At the PBEsol level, Hf₄VMo₃Ga₄ intermetallic (I4̄2m) shows a density of states within about 0.4 eV of the Fermi energy of 0.562 states/eV per atom and a mixing energy relative to HfVGa and HfMoGa in the P4/nmm structure of -17.94 meV/atom.
At the r2SCAN+SOC level, a nanosheet of AgBrCl shows a density of states within about 0.4 eV of the Fermi energy of 0.770 states/eV per atom.
According to rMS-RPBEl, neutral V_Mg (site 5 of 5) in Mg₁₂InSn₃ intermetallic (P4/mmm) (cell size N_atoms = 32) (remark: doubtful) has a density of states within about 0.4 eV of the Fermi energy of 0.362 states/eV per atom.
According to r2SCAN+SOC, a neutral Au vacancy (next to 10 Au and 2 Pt) in PtAu3 (Pmmm) (32-atom cell) has a density of states within about 0.4 eV of the Fermi energy of 0.452 states/eV per atom.
At the r2SCAN level, the plutonium iridium rhodium boride Pu₂Ir₃Rh₃B₄ (P6/mmm) (SL with (m, n) = (1, 1)) shows a density of states within about 0.4 eV of the Fermi energy of 0.598 states/eV per atom, a spin polarisation near the Fermi level of 59.26 % and a max. atomic spin moment ms of 5.319 μ_B.
According to r2SCAN, Ta3NbAs4S4 (Pm) has a density of states within about 0.4 eV of the Fermi energy of 0.587 states/eV per atom.
At the vdW-DF level, V₂Zr₂Se₇Te (Pm) shows a density of states within about 0.4 eV of the Fermi energy of 0.531 states/eV per atom, a spin polarisation near the Fermi level of 71.05 % and a max. atomic spin moment ms of 1.488 μ_B.
At the r2SCAN level, neutral V_Mg in magnesium scandium sulfide MgScS₂ (R3̄m) (cell size N_atoms = 28) shows a density of states within about 0.4 eV of the Fermi energy of 0.383 states/eV per atom.
According to r2SCAN+rVV10, B2 NiMn (Pm-3m) has a density of states within about 0.4 eV of the Fermi energy of 0.501 states/eV per atom, a spin polarisation near the Fermi level of -37.93 % and a max. atomic spin moment ms of 3.833 μ_B.
According to LDA, IrPd7 (Fm-3m) has a density of states within about 0.4 eV of the Fermi energy of 1.669 states/eV per atom.
At the mBEEF level, Hf₆NO (P3̄) shows a density of states within about 0.4 eV of the Fermi energy of 0.521 states/eV per atom.
At the r2SCAN level, neutral Cᵢ in Fe₃Al₄ intermetallic (C2/m) (cell size N_atoms = 42) shows a density of states within about 0.4 eV of the Fermi energy of 0.405 states/eV per atom, a spin polarisation near the Fermi level of -32.03 %, a total magnetic moment per cell of 33.9 μ_B and a max. atomic spin moment ms of 2.335 μ_B.
At the WC level, Cu2SiTe2S (Cm) shows a density of states within about 0.4 eV of the Fermi energy of 0.290 states/eV per atom.
According to r2SCAN, Br_Te (site 2 of 2) in palladium telluride Pd₁₃Te₃ (Fd3̄m) (1 out of 6) has a density of states within about 0.4 eV of the Fermi energy of 0.591 states/eV per atom.
According to HSE06+D3(BJ), Sb_Se (next to 2 Ti and 1 Zr) in zirconium titanium selenide ZrTiSe₄ (P2/m) (1 out of 16) has a density of states within about 0.4 eV of the Fermi energy of 0.176 states/eV per atom.
At the PBEsol level, Sc₃Te₂Se₂ (P1̄) shows a density of states within about 0.4 eV of the Fermi energy of 0.340 states/eV per atom.
According to PBEsol, neutral Au_Ni (site 2 of 3) in Ni₃Au₃InSn₅ intermetallic (P3m1) (cell size N_atoms = 36) has a density of states within about 0.4 eV of the Fermi energy of 0.425 states/eV per atom.
According to r2SCAN, Ni substituting for Pt (11-fold site) in HfPt5Al (P4/mmm) (1 in 20) has a density of states within about 0.4 eV of the Fermi energy of 0.353 states/eV per atom.
According to rMS-RPBEl, neutral V_Pt in NbPtCu₄ intermetallic (F4̄3m) (cell size N_atoms = 24) (remark: doubtful: the average over energy may be far from the value at the Fermi level itself, and can even change the other way) has a density of states within about 0.4 eV of the Fermi energy of 0.508 states/eV per atom.
At the SCAN level, the hafnium titanium germanide HfTi₃Ge₂ (Fmm2) shows a density of states within about 0.4 eV of the Fermi energy of 0.916 states/eV per atom.
According to HSE06, a neutral Al vacancy (site 5 of 6) in Ir3RhAl6 (P3m1) (30-atom cell) has a density of states within about 0.4 eV of the Fermi energy of 0.409 states/eV per atom.
According to PBEsol, MoNi (Pmma) has a density of states within about 0.4 eV of the Fermi energy of 0.855 states/eV per atom and a frequency of the highest optical mode at Γ in the computed cell of 258.5 cm-1.
According to r2SCAN, neutral V_Mg in MgHfNi₄ intermetallic (F4̄3m) (cell size N_atoms = 24) has a density of states within about 0.4 eV of the Fermi energy of 0.747 states/eV per atom.
According to PBEsol, Ta₅Nb₅Ru₂ intermetallic (P2/c) (SL with (m, n) = (2, 2)) has a density of states within about 0.4 eV of the Fermi energy of 0.719 states/eV per atom.
At the r2SCAN-L level, Sb substituting for Ge (9-fold site) in Y5Ge6 (Cmmm) (1 in 18) shows a density of states within about 0.4 eV of the Fermi energy of 0.446 states/eV per atom.
At the r2SCAN+SOC level, Sr substituting for Ca in CaIrAl4Si2 (P4/mmm) (1 in 4) shows a density of states within about 0.4 eV of the Fermi energy of 0.206 states/eV per atom.
According to rMS-RPBEl, MnFe₄Pt₃Co₄ intermetallic (Pmmm) has a density of states within about 0.4 eV of the Fermi energy of 0.745 states/eV per atom, a spin polarisation near the Fermi level of -46.60 % and a max. atomic spin moment ms of 3.665 μ_B.
According to WC, Pb_Pt in barium platinum nitride BaPtN (P4₂/mmc) (1 out of 8) has a density of states within about 0.4 eV of the Fermi energy of 0.406 states/eV per atom.
According to HSE06, the lanthanum tantalum iridium silicide La₂TaIr₃Si₄ (P4̄m2) has a density of states within about 0.4 eV of the Fermi energy of 0.460 states/eV per atom.
At the HSE06 level, Co₆HfTaTiSi₆ (Fmm2) (at a pressure of 15 GPa) shows a density of states within about 0.4 eV of the Fermi energy of 0.292 states/eV per atom.
At the r2SCAN+SOC level, Ca_Ba in BaGa₃Al₄ intermetallic (P4/mmm) (1 out of 4) shows a density of states within about 0.4 eV of the Fermi energy of 0.239 states/eV per atom.
At the r2SCAN+SOC level, TaNb3C2 (Pmn21) shows a density of states within about 0.4 eV of the Fermi energy of 0.308 states/eV per atom.